With DFT-PBEsol, we obtain for VMoN2 (space group P-6m2) a unit-cell volume (4 atoms) of 36.31 Å³. Calculations on Bi4S3O4 (space group Amm2) with DFT (LDA) yield a unit-cell volume of 401.6 Å³ and a number of atoms in the cell of 22. Calculations on Ba3Ca3SeS5 (space group Cm) with DFT-HSE06 yield a unit-cell volume of 679.7 Å³, a number of atoms in the cell of 24 and a volume per atom of 28.32 Å³. Calculations on Sc39N34 (space group P-3m1) with DFT-r2SCAN yield a unit-cell volume (Z = 1) of 898.6 Å³. Calculations on ZrO(O2) (space group P21/m) with DFT-r2SCAN yield a unit-cell volume of 94.80 Å³ and a number of formula units Z of 2. With DFT-PBEsol, we obtain for SnPb2STe2 (space group P-3m1) a unit-cell volume (6 atoms) of 179.5 Å³ and a volume per atom of 29.91 Å³. With LAK, we obtain for tetragonal LaOCl (space group P4/nmm) a unit-cell volume (Z = 2) of 121.2 Å³. Calculations on wurtzite GaN (space group P63mc) with DFT-PBEsol yield a unit-cell volume (4 atoms) of 45.49 Å³. Calculations on SrCaAuZn (space group Amm2) with DFT-PBEsol yield a unit-cell volume of 217.5 Å³ and a number of formula units Z of 2. With DFT (LDA), we obtain for Mg3S2Se (space group Immm) a unit-cell volume of 213.1 Å³ and a number of atoms in the cell of 12. Calculations on Ca3ZnO (space group Pm-3m) with r2SCAN-L yield a unit-cell volume of 109.9 Å³ and a number of atoms in the cell of 5. With DFT-r2SCAN, we obtain for BeMo2O4 (space group Fd-3m) a unit-cell volume of 530.3 Å³ and a number of formula units Z of 8. With SevenNet-0 (machine-learned potential), we obtain for PtNiSi2 (space group Pmc21) a unit-cell volume of 109.8 Å³ and a number of formula units Z of 2. Calculations on Au2BrI (space group P-421m) with HSE06+D3(BJ) yield a unit-cell volume of 231.3 Å³ and a number of formula units Z of 2. Calculations on Si2GeO6 (space group C222) with DFT-PBEsol yield a unit-cell volume (18 atoms) of 263.5 Å³. With DFT (LDA), we obtain for stannite-type copper zinc tin sulphide a unit-cell volume of 302.1 Å³ and a number of formula units Z of 2. With DFT-r2SCAN, we obtain for Ba6Ru2NH12F (space group P4/mnc) a unit-cell volume of 656.0 Å³ and a number of atoms in the cell of 44. With PET-OMAD-S+D3(BJ) (machine-learned potential), we obtain for C10H10F6ClN2P (space group C2/m) a unit-cell volume of 673.2 Å³ and a number of formula units Z of 2. With DFT-PBEsol, we obtain for La4GeP2Se (space group P2/m) a unit-cell volume of 219.8 Å³ and a number of atoms in the cell of 8. With r2SCAN+SOC, we obtain for Y4Ir7Si6 (space group Im-3m) a unit-cell volume (Z = 2) of 562.5 Å³. With MACE-MPA-0 (machine-learned potential), we obtain for HfTa2TiSi2 (space group Pmc21) a unit-cell volume of 199.5 Å³, a number of formula units Z of 2 and a volume per atom of 16.62 Å³. With OFR2, we obtain for barium iridium trioxide (BaIrO3) (space group P63/mmc) a unit-cell volume of 143.3 Å³ and a number of formula units Z of 2. Calculations on BiGaSb2Te6 (space group R3m) with DFT (LDA) yield a unit-cell volume (hexagonal axes) of 906.8 Å³ and a number of atoms in the cell of 30. Calculations on WRe2O9 (space group P4/mmm) with DFT-PBEsol yield a unit-cell volume (12 atoms) of 162.1 Å³. With DFT-r2SCAN, we obtain for Y3Tl (space group Pm-3m) a unit-cell volume (4 atoms) of 115.7 Å³. Calculations on Mg6Pd8SbAs (space group P2/m) with DFT-PBEsol yield a unit-cell volume of 252.6 Å³, a number of atoms in the cell of 16 and a volume per atom of 15.79 Å³. Calculations on Sr3GeBr2 (space group Immm) with r2SCAN+rVV10 yield a unit-cell volume of 399.4 Å³ and a number of formula units Z of 2. With DFT-r2SCAN, we obtain for Zr2PdAuGa4 (space group Amm2) a unit-cell volume of 274.7 Å³, a number of atoms in the cell of 16 and a volume per atom of 17.17 Å³. With DFT-r2SCAN, we obtain for Sn4Ge2S3Te3 (space group P3m1) a unit-cell volume of 325.9 Å³ and a number of formula units Z of 1. With DFT-HSE06, we obtain for TaCo3 (space group Fmmm) (remark: doubtful) a unit-cell volume of 204.9 Å³ and a number of formula units Z of 4. Calculations on TiPdAu (space group I4mm) with DFT-r2SCAN yield a unit-cell volume of 96.51 Å³ and a number of atoms in the cell of 6. Calculations on Fe5Mn3 (space group I4/mmm) with DFT-r2SCAN yield a unit-cell volume of 188.4 Å³ and a number of atoms in the cell of 16.